First-principles data

Q: What does r2SCAN+U, at the excited state's structure give for LaLuB2O6 [P2_1/c, monoclinic]?
A: The depth of Ce³⁺'s 5d level below the conduction band is 0.97 eV.